Computed values

Crystal	Space group	System	Method	Result
monoclinic ZrTiTe4	P2/m	-	HSE06+D3(BJ)	lowest zone-centre optic mode frequency (negative when imaginary) 61.96 cm⁻¹
orthorhombic Cs2SrI3Cl	Immm	in the Cs2CaI3Cl lattice	r2SCAN+D4	lowest zone-centre optic mode frequency (negative when imaginary) -37.54 cm⁻¹; mean electronic dielectric constant ε_∞ 2.923; n_avg (long-wavelength limit, mean over directions) 1.710